DFT results

r2SCAN+U predicts that potassium hypomanganate in I-42m has a magnitude of the O quadrupole coupling constant of 4.74 MHz and a frequency of the uppermost O NQR line of 1.40 MHz.
DFT-r2SCAN predicts that TiCuGeSi in P4/nmm has a magnitude of the Cu quadrupole coupling constant of 6.86 MHz, a frequency of the uppermost Cu NQR line of 3.43 MHz, an EFG Vzz (Ge) of 10.9 ×10²¹ V/m², an EFG asymmetry (Ge) of 0.00, a magnitude of the Ge quadrupole coupling constant of 51.7 MHz and a frequency of the uppermost Ge NQR line of 8.62 MHz.